DFT results

Compound  Space group  Method  Remark  Result
monoclinic CsSbO2  C2/c, #15  r2SCAN meta-GGA  -  magnetic moment per formula unit 0.00 μB
triclinic CaH4P2O8  P-1, #2  r2SCAN+rVV10  -  net magnetisation per formula unit 0.00 μB
tetragonal MnFeCo6  P4/mmm, #123  GGA-PBEsol  doubtful  total spin moment 8.97 μB/formula unit
tetragonal Co14Pd  P42/mnm, #136  r2SCAN meta-GGA  -  total spin moment 26.52 μB/formula unit
rhombohedral HfNbV4  R-3m, #166  GGA-PBE  -  magnetic moment per formula unit 0.00 μB
orthorhombic KV4O10  Cmcm, #63  optB86b-vdW  in its own antiferromagnetic order  magnetic moment 0.00 μB/formula unit
Cu2GeTe3  Cc  r2SCAN+rVV10  -  total spin moment 0.00 μB/formula unit
tetragonal TaC2O6  P-4, #81  r2SCAN+rVV10  -  total magnetic moment 0.00 μB/formula unit
hexagonal RhIrAl6  P-6m2, #187  r2SCAN meta-GGA  -  net moment per formula unit 0.00 μB
tetragonal BaTiRh  P4/nmm, #129  r2SCAN meta-GGA  -  net magnetisation per formula unit 0.00 μB
cubic Ti3Cu  Fm-3m, #225  HSE12s  doubtful: the cells may be in different spin or electronic states, so their differences needn't come from the stated change; another spin order may be lower  magnetic moment 5.09 μB/formula unit
tetragonal MnGa3  P42/mnm, #136  r2SCAN meta-GGA  -  net moment 0.00 μB/formula unit
orthorhombic SrPtIn  Pnma, #62  r2SCAN meta-GGA  -  magnetic moment 0.00 μB/formula unit
tetragonal CoPt2Ni2  I4mm, #107  rev-vdW-DF2  another spin order may be lower  net magnetisation per formula unit 3.67 μB
rutile MnF2  P42/mnm, #136  LDA+U  not the ground state  total magnetic moment 5.00 μB per formula unit
monoclinic Cd24Zn7RuO32  Cm, #8  r2SCAN meta-GGA  the magnetic order is undecided  magnetic moment 0.00 μB/formula unit
monoclinic Li2Pd2O5  P21/m, #11  r2SCAN meta-GGA  -  total magnetic moment per formula unit 0.00 μB
monoclinic YNiNbO5  Pc, #7  r2SCAN+U  the magnetic order is undecided  magnetic moment 2.0 μB/formula unit
Zn2TeSe  R3m  r2SCAN+rVV10  -  magnetic moment per formula unit 0.00 μB
orthorhombic LaMnSi2  Cmcm, #63  HSE06 hybrid DFT  other calculations of this phase find no net moment  total magnetic moment per formula unit 3.94 μB
triclinic Ag4Cd3Sn2Se9  P1, #1  r2SCAN+rVV10  -  net magnetic moment 0.00 μB/formula unit
tetragonal NaAgCuAuS2  P4/nmm, #129  r2SCAN meta-GGA  -  total spin moment 0.00 μB per formula unit
orthorhombic ScCrO3  Pnma, #62  r2SCAN+rVV10  not the ground state  total magnetic moment 3.0 μB/formula unit
cubic Fe7InN2  Fm-3m, #225  MS-PBEl  -  magnetic moment per formula unit 16.20 μB
tetragonal ZnScF5  I41md, #109  GGA-PBE  -  magnetic moment 0.00 μB/formula unit
Ag2ZnSb  C2/m  r2SCAN+rVV10  -  magnetic moment 0.00 μB/formula unit
Rb2SnAs2O6  R-3m  r2SCAN+rVV10  -  net magnetic moment 0.00 μB per formula unit
double perovskite Cs2NaLaCl6  -  r2SCAN+rVV10  -  net magnetisation per formula unit 0.00 μB
monoclinic CsAuCl4  C2/c, #15  rev-vdW-DF2  -  total magnetic moment 0.00 μB per formula unit
orthorhombic Cs2AgF4  Cmce, #64  B3LYP  -  total spin moment 1.00 μB per formula unit
tetragonal Sn3FeNi12  P4/mmm, #123  GGA-PBEsol  -  total spin moment 5.40 μB per formula unit
monoclinic TiOF2  C2, #5  r2SCAN+rVV10  -  magnetic moment 0.00 μB/formula unit